First-principles data

Formula  Symmetry  Method  Result
Br4Cl2CsInZn  C2, no. 5  PET-OMAD-S (machine-learned potential)  cell volume (Z = 2) 614.4 Å³
O6PbSrTe  P312, no. 149  r2SCAN  unit cell volume 137.3 Å³; number of formula units Z 1
Nb3Zr3VBi2  P-62m  HSE06  cell volume (9 atoms) 186.0 Å³
CSi  P3m1, no. 156  GFN1-xTB (tight binding)  cell volume (Z = 5) 112.9 Å³; volume per atom 11.29 Å³